DFT results

We ran hybrid DFT (HSE06) on LaYTl2Te3S [Pm] (remark: doubtful: it includes the strain energy of another functional's geometry) and found that its enthalpy of mixing ΔH_mix from the P2/m end members LaYTl2S4 and LaYTl2Te4 is 17.35 meV/atom.